rhombohedral CdSnO$_{3}$ by DFT-r2SCAN → C11 275 GPa, C12 145 GPa, C13 98.7 GPa, C33 185 GPa, C44 34.9 GPa, C14 9.6 GPa
NiGaCr4S8 (space group F-43m), at 600 K by DFT-r2SCAN → median mean free path (MFP) of heat-conducting phonons 51 nm, median speed of heat-carrying phonons 3.3 km/s, median τ$_{ph}$ (heat carriers) 12 ps
ZnTe(100) with an Ag(100) overlayer by r2SCAN+rVV10 with HSE06 band edges (remark: this method failed a lab check: a barrier's change between two metals on one substrate) → electron barrier height 1.28 eV, hole barrier height 0.755 eV
CsCa$_{2}$Cl$_{5}$ (space group P$\bar{1}$, triclinic) by r2SCAN+rVV10 → bulk elastic modulus 15 GPa
WZnAl$_{2}$ (space group I$\bar{4}$m2, tetragonal), P = 10 GPa by DFT-PBEsol → electronic DOS in a window of about ±0.2 eV centered on the Fermi energy 0.130 states/eV per atom
YMg$_{11}$Ag (space group C2/m, monoclinic) by DFT-r2SCAN → mean atoms-in-molecules (AIM) charge on Y 1.36 e, mean atoms-in-molecules (AIM) charge on Mg 0.76 e, mean atoms-in-molecules (AIM) charge on Ag -5.28 e
LaRh3 (space group R-3m), (0001) surface, ending in La over 3 Rh by DFT-r2SCAN → vacuum work function 1.8 eV
In$_{3}$Ga$_{2}$Al$_{2}$As$_{7}$ (space group R3m, rhombohedral) by PET-OMAD-S+D3(BJ) (machine-learned potential) → bulk elastic modulus 64 GPa
RhPd$_{8}$Pt$_{2}$ (space group C2/m, monoclinic) by r2SCAN + spin-orbit coupling → magnetocrystalline anisotropy constant 1.70 MJ/m³, MCA energy 1.7 meV per magnetic atom, dimensionless magnetic hardness (κ) 3.65, theoretical maximum energy product 32 kJ/m³, spin magnetisation 0.40 T
Ti2CoZn2 (space group I4/mmm) by DFT-r2SCAN → titanium 3d density of states at the Fermi energy per eV per titanium atom 1.10, cobalt 3d density of states at the Fermi energy per eV per cobalt atom 0.35, zinc 3d density of states at the Fermi energy per eV per zinc atom 0.014
Ti$_{3}$InN(100)/GaP(110) stack by r2SCAN+rVV10 → minimum interfacial distance 2.41 angstrom, interface dipole potential step ΔV -1.14 eV
Sr2CaPaO6 (space group P21/c) by DFT-r2SCAN → net spin moment 0.1 μB/atom
NaF$_{3}$(11$\bar{2}$0) surface (space group R$\bar{3}$m, rhombohedral), 7.4 Å thick film by DFT-PBEsol → surface ionisation energy 8.0 eV
TlGdS$_{2}$ (space group P6$_{3}$/mmc, hexagonal) by r2SCAN+rVV10 → m$_{e}$* 0.63 m0
MnPt$_{3}$O$_{6}$ (space group Cmmm, orthorhombic), at a temperature of 600 K by r2SCAN+U → cubic anharmonic force as a percentage of the harmonic force at classical thermal displacements 17, four-phonon share of heat-carrying phonon scattering in per cent 11, tunnelling contribution as a percentage of thermal conductivity 2
Cu$_{2}$GaAl$_{2}$ (space group P$\bar{3}$m1, trigonal) by SevenNet-l3i5 (machine-learned potential) → lowest zone-center optical phonon frequency (negative if imaginary) 90.85 1/cm